Q: What does r2SCAN+rVV10 give for the rutile RuO2(101)/hexagonal WSe2(0001) interface (remark: this method failed a lab check: work of separation)?
A: The W_sep is 0.461 J/m^2.

Task: estimate the r2SCAN meta-GGA result for LuGd7O12 (I2_12_12_1, No. 24).
Answer: bulk modulus K 144 GPa

Task: estimate the PET-OMAD-S (machine-learned potential) result for V2NSb (P63/mmc).
Answer: single-crystal elastic constant C44 43.05 GPa, polycrystalline Poisson's ratio ν (Hill average) 0.357, polycrystalline P-wave velocity 5.490 km/s, vt (polycrystal) 2.585 km/s and ΘD (elastic) 368.2 K

Q: What does r2SCAN+rVV10 with HSE06 band edges give for rhombohedral AlF3(10-14)/cubic GeTe(110)?
A: The VBM of AlF3 relative to GeTe is -7.96 eV and the CBM of AlF3 relative to GeTe is 2.50 eV.